[r²SCAN+rVV10] K3YBi2S6 (potassium yttrium bismuth sulfide) in C2/m: hole mass (along b) = 0.70 m_e, hole mass (along a) = 0.73 m_e
[r²SCAN+rVV10] C7H10F6O4 in C2/c: hole mass (at 3° from a) = 4.4 m_e, hole mass (along b) = 11 m_e, hole mass (at 3° from the normal to the ab plane) = 33 m_e
[r²SCAN] RhRuF6 (rhodium ruthenium fluoride) in P312: hole mass (in the ab plane) = 8.2 m_e, hole mass (along c) = 3.7 m_e
[r²SCAN] K2NaPO4 in I-4: hole mass (in the ab plane) = 9.6 m_e
[r²SCAN] KReF6 in R-3m: hole mass (in the ab plane) = 17 m_e, hole mass (along c) = 27 m_e
[r²SCAN] Tl2(HF2)2F in P-1: hole mass (at 24° from [011]) = 2.7 m_e, hole mass (at 23° from a) = 7.5 m_e, hole mass (at 19° from [11−1]) = 11 m_e
[r²SCAN] LaGe3N5 in P212121: hole mass (along b) = 0.97 m_e, hole mass (along a) = 2.7 m_e, hole mass (along c) = 6.3 m_e
[r²SCAN] Li2MnH5 (lithium manganese hydride) in Pmn21: hole mass (along a) = 0.44 m_e
[r²SCAN] BiTiNbO6 (bismuth titanium niobium oxide) in P-31c: hole mass (in the ab plane) = 0.55 m_e, hole mass (along c) = 0.62 m_e
[r²SCAN+rVV10] FrNdZnSe3 (francium neodymium zinc selenide) in Cmcm: hole mass (along a) = 0.29 m_e, hole mass (along c) = 3.8 m_e, hole mass (along b) = 4.5 m_e
[r²SCAN+U+rVV10] K2Cu2MnCl6 (potassium copper manganese chloride) in C2/m: hole mass (along b) = 1.8 m_e, hole mass (at 11° from a) = 5.1 m_e, hole mass (at 11° from the normal to the ab plane) = 24 m_e
[r²SCAN] SrCa2Ti2O7 in I4/mmm: hole mass (in the ab plane) = 2.1 m_e, hole mass (along c) = 1.0 m_e
[r²SCAN+rVV10] K2OsBr6 (potassium hexabromoosmate) in C2/m: hole mass (along b) = 1.4 m_e, hole mass (along c) = 1.6 m_e
[r²SCAN+rVV10] Rb2EuCl4 (rubidium europium chloride) in I4/mmm: hole mass (in the ab plane) = 14 m_e
[r²SCAN] clinopyroxene magnesium metagermanate: hole mass (at 27° from a) = 0.95 m_e, hole mass (along b) = 5.5 m_e, hole mass (at 27° from the normal to the ab plane) = 7.8 m_e
[r²SCAN+rVV10] PuH2Br6 in C2/c: hole mass (along b) = 7.1 m_e, hole mass (at 6° from a) = 7.7 m_e, hole mass (at 6° from the normal to the ab plane) = 17 m_e
[r²SCAN] CsKCl2F2 in I4mm: hole mass (in the ab plane) = 2.1 m_e
[r²SCAN+rVV10] In2Te2Se in I41md: hole mass (in the ab plane) = 0.36 m_e, hole mass (along c) = 3.1 m_e
[r²SCAN] HfZrGe2O8 in I-4m2: hole mass (in the ab plane) = 2.0 m_e, hole mass (along c) = 5.7 m_e
[r²SCAN] CsCaHfF7 in Cmcm: hole mass (along b) = 8.6 m_e, hole mass (along a) = 15 m_e
[r²SCAN] Al3BC in P63/mmc: hole mass (in the ab plane) = 0.40 m_e, hole mass (along c) = 3.8 m_e
[r²SCAN+rVV10] C12H14N2OS in P-1: hole mass (at 18° from b) = 4.2 m_e, hole mass (at 12° from [10−1]) = 20 m_e, hole mass (at 27° from [111]) = 32 m_e
[r²SCAN+rVV10] Rb2SeI4 in I4/mmm: hole mass (in the ab plane) = 3.3 m_e, hole mass (along c) = 27 m_e
[r²SCAN+rVV10] Ta3SeI3Br4 in P3m1: hole mass (in the ab plane) = 7.3 m_e, hole mass (along c) = 7.0 m_e
[r²SCAN+rVV10] CsPtS2 (cesium platinum sulfide) in Cmcm: hole mass (along c) = 0.34 m_e, hole mass (along a) = 9.6 m_e, hole mass (along b) = 12 m_e
[r²SCAN+rVV10] Ag2PdBr2Cl2 in Cmce: hole mass (along c) = 0.81 m_e, hole mass (along a) = 0.87 m_e, hole mass (along b) = 1.1 m_e
[r²SCAN+rVV10] BaTaSbS6 in P312: hole mass (in the ab plane) = 1.8 m_e, hole mass (along c) = 1.6 m_e
[r²SCAN] AgScSeS in R3m: hole mass (in the ab plane) = 0.49 m_e, hole mass (along c) = 0.93 m_e
[r²SCAN] MgO (magnesium oxide) in P63/mmc: hole mass (in the ab plane) = 3.8 m_e, hole mass (along c) = 1.1 m_e
[r²SCAN+rVV10] C16H13NO2S in Cc: hole mass (at 11° from the normal to the ab plane) = 1.2 m_e, hole mass (at 11° from a) = 5.1 m_e
[r²SCAN] KVO2(SO4) in P212121: hole mass (along b) = 23 m_e, hole mass (along c) = 38 m_e
[r²SCAN+rVV10] LiPH2Se2 in C2/m: hole mass (along b) = 0.43 m_e, hole mass (at 7° from c) = 1.7 m_e, hole mass (at 7° from the normal to the bc plane) = 8.7 m_e